{"compound": "KOH·4H2O", "space_group": "Cm", "method": "r²SCAN+rVV10", "net moment m per formula unit [Bohr magnetons]": 0.00}
{"compound": "Y2AgAl3", "space_group": "R-3m", "method": "r2SCAN meta-GGA", "magnetic moment [μB per formula unit]": 0.00}